First-principles data

PBEsol+DMFT gives Ti<sub>4</sub>PtLi (No. 123) a γ<sub>el</sub> of 9.576 mJ/(mol K²).
PBEsol+DMFT gives MoSi<sub>4</sub>C<sub>5</sub> (No. 160) (+1% biaxial strain in the (0001) plane) a γ<sub>el</sub> of 3.09 mJ/(mol K²).
r²SCAN predicts that La<sub>3</sub>Cu<sub>4</sub>P<sub>4</sub>F<sub>2</sub> (No. 139) has a distance to the convex hull of 5 meV atom⁻¹, a cohesive energy of 4.96 eV/atom, a density of states at the Fermi level of 0.18 per eV per atom, a bare electronic specific heat coefficient γ of 5.3 mJ/(mol K²) and a density of 6.36 g/cm³.
r²SCAN predicts that Hf<sub>5</sub>In<sub>2</sub> (No. 12) has a distance to the convex hull of 49 meV atom⁻¹, a cohesive energy of 5.38 eV/atom, a density of states at the Fermi level of 0.83 per eV per atom, a bare electronic specific heat coefficient γ of 13.72 mJ/(mol K²), a density of 12.09 g/cm³ and a ΔE<sub>f</sub> with SOC of -0.153 eV/atom.